Compound & Space group & Case & Method & Remark & Highest zone-center phonon [cm-1] \\
\hline
Hf3S & R-3c & on the lattice of Ti3S & r2SCAN & without LO-TO splitting & 540 \\
tetragonal MnPd6Sc & No. 123 & - & PET-OMat-S (machine-learned potential) & without LO-TO splitting & 206 \\
In4Sb3As & P-43m & - & r²SCAN+rVV10 & without LO-TO splitting & 197 \\
orthorhombic ordered GeTe0.8S0.2 & No. 44 & - & r²SCAN+rVV10 & has imaginary modes; without LO-TO splitting & 226 \\
tetragonal In2NSc4 & No. 139 & - & MACE-MPA-0 (machine-learned potential) & without LO-TO splitting & 404 \\
tetragonal Cu2GeTe4Zn & No. 82 & -1.5% biaxial strain parallel to (001) & optPBE-vdW & without LO-TO splitting & 203 \\
tetragonal C2Ge3La2SiW4 & No. 107 & -1.6% uniaxial strain parallel to [110] & r2SCAN & without LO-TO splitting & 789 \\
In3As2Sb & Pmn21 & - & PBEsol & without LO-TO splitting & 218 \\
tetragonal FeHf4Ni & No. 123 & - & PET-OMat-S (machine-learned potential) & without LO-TO splitting & 176 \\
monoclinic Ag2BaS2Se2Si & No. 5 & - & r²SCAN+rVV10 & without LO-TO splitting & 518 \\
trigonal Cd3S2Se4Zn3 & No. 156 & - & r2SCAN & without LO-TO splitting & 320 \\
hexagonal B2Co3Mo & No. 191 & - & HSE12s & without LO-TO splitting & 774 \\